BaSrLaBiO6 [P-1]
functional: r2SCAN meta-GGA
unit cell volume: 330.2 Å³
number of formula units Z: 2

SnGeSi2O8 [Pm]
functional: r2SCAN meta-GGA
unit cell volume: 110.5 Å³
number of formula units Z: 1

Pt6TaGeSi [P-6]
functional: DFT (PBEsol)
unit cell volume: 138.7 Å³
number of atoms in the cell: 9

lead iron oxide Pb2Fe2O5 [Ima2, orthorhombic]
functional: r2SCAN+U
unit cell volume: 514.4 Å³
number of formula units Z: 4

Mg-Cu-Ag compound MgCu2Ag [P3, trigonal]
functional: r2SCAN meta-GGA
unit cell volume (24 atoms): 359.0 Å³

ordered Sn0.75Ge0.25O [Cm, monoclinic]
functional: rev-vdW-DF2
unit cell volume: 274.8 Å³
number of atoms in the cell: 16

SiSn [Fm-3m, cubic]
functional: r2SCAN meta-GGA
unit cell volume: 177.2 Å³
number of formula units Z: 4

BaLaAlO4 [I4mm]
functional: r2SCAN meta-GGA
unit cell volume: 189.8 Å³
number of atoms in the cell: 14

cadmium monoantimonide [Fm-3m, cubic]
functional: DFT (PBEsol)
unit cell volume: 205.4 Å³
number of atoms in the cell: 8

magnesium ruthenium nickel carbide MgRuNi2C [P4/mmm, tetragonal]
functional: r2SCAN meta-GGA
unit cell volume (5 atoms): 57.63 Å³
volume per atom: 11.53 Å³

barium bismuth fluoride BaBiF5 [Pbcm, orthorhombic]
functional: r2SCAN meta-GGA
unit cell volume (28 atoms): 500.1 Å³

SrHOBr [P6_3mc, hexagonal]
functional: DFT-LDA
unit cell volume (Z = 2): 148.3 Å³

BN [P-6m2]
functional: rev-vdW-DF2
unit cell volume: 35.36 Å³
number of atoms in the cell: 4

Ca4SeO3 [Pm-3m, cubic]
functional: PET-OMAD-S (machine-learned potential)
unit cell volume (8 atoms): 136.6 Å³
volume per atom: 17.08 Å³

Zr3S5Se [Cm, monoclinic]
functional: HSE06+D3(BJ)
unit cell volume: 392.6 Å³
number of atoms in the cell: 18
volume per atom: 21.81 Å³

layered alpha-lithium aluminium oxide
functional: HSE06+D3
unit cell volume (hexagonal axes, 12 atoms): 91.92 Å³